PBEsol+DMFT gives tetragonal HfCrN (P4/nmm) an electronic specific heat coefficient of 5.127 mJ/(mol K²). r2SCAN predicts that monoclinic Ir₄Si₅ (P2₁/m) has a S_vib(50 K) of 19.8 J/(mol K), a S_vib(100 K) of 67.5 J/(mol K), a S_vib(200 K) of 160.2 J/(mol K), a S_vib(298 K) of 233.1 J/(mol K), a S_vib(600 K) of 378.0 J/(mol K) and a S_vib(1000 K) of 490.5 J/(mol K). r2SCAN predicts that Ca3LaRh2 (C2/m) has an energy above the hull (EAH) of 87 meV per atom, a cohesive energy Ec of 3.90 eV atom⁻¹, a DOS(EF) of 0.55 per eV per atom, a bare Sommerfeld coefficient of 7.80 mJ/(mol K²) and a mass density of 4.79 g/cm3. PBEsol+DMFT gives tetragonal ZrCo₂As₂ (I4/mmm) an electronic specific heat coefficient of 32.665 mJ/(mol K²). r2SCAN predicts that hexagonal V₃SiC₂ (P6₃/mmc) has an energy above the hull (EAH) of 63 meV per atom, a cohesive energy Ec of 6.22 eV atom⁻¹, a DOS(EF) of 0.64 per eV per atom, a bare Sommerfeld coefficient of 9.06 mJ/(mol K²) and a mass density of 5.43 g/cm3. r2SCAN+rVV10 predicts that K2Ag3Cl8 (P4/mmm) has an energy above the hull (EAH) of 49 meV per atom, a cohesive energy Ec of 2.78 eV atom⁻¹, a DOS(EF) of 0.21 per eV per atom, a bare Sommerfeld coefficient of 6.4 mJ/(mol K²) and a mass density of 3.45 g/cm3. r2SCAN gives tetragonal TaNb₄Mo₃ (P4/mmm) an energy above the hull (EAH) of 23 meV per atom, a cohesive energy Ec of 6.42 eV atom⁻¹, a DOS(EF) of 0.78 per eV per atom, a bare Sommerfeld coefficient of 14.72 mJ/(mol K²), a mass density of 10.26 g/cm3 and a formation energy per atom including spin-orbit coupling of -0.103 eV atom⁻¹. r2SCAN+rVV10 gives hexagonal Sr₂Ag₂SbP (P6̄m2) an energy above the hull (EAH) of 41 meV per atom, a cohesive energy Ec of 3.60 eV atom⁻¹, a DOS(EF) of 0.004 per eV per atom, a bare Sommerfeld coefficient of 0.054 mJ/(mol K²), a mass density of 5.88 g/cm3 and a formation energy per atom including spin-orbit coupling of -0.840 eV atom⁻¹. r2SCAN predicts that Co3Pt (Pm-3m) has an energy above the hull (EAH) of 33 meV per atom, a cohesive energy Ec of 5.05 eV atom⁻¹, a DOS(EF) of 0.61 per eV per atom, a bare Sommerfeld coefficient of 5.80 mJ/(mol K²), a mass density of 12.65 g/cm3 and a formation energy per atom including spin-orbit coupling of -0.080 eV atom⁻¹. r2SCAN predicts that trigonal V₅W₄ (P3̄m1) has an energy above the hull (EAH) of 4 meV per atom, a cohesive energy Ec of 6.21 eV atom⁻¹, a DOS(EF) of 1.01 per eV per atom, a bare Sommerfeld coefficient of 21.42 mJ/(mol K²), a mass density of 12.74 g/cm3 and a formation energy per atom including spin-orbit coupling of -0.062 eV atom⁻¹. r2SCAN+U predicts that Ba2CrMoO6 (I4/mmm) has a S_vib(50 K) of 12 J/(mol K), a S_vib(100 K) of 49 J/(mol K), a S_vib(200 K) of 135 J/(mol K), a S_vib(298 K) of 208 J/(mol K), a S_vib(600 K) of 363 J/(mol K) and a S_vib(1000 K) of 485 J/(mol K). PBEsol+DMFT predicts that tetragonal Pd₄PtAg₄ (I4/mmm) (uniaxial ε_[001] = +2%, ε⊥ = 0) has an electronic specific heat coefficient of 10.278 mJ/(mol K²).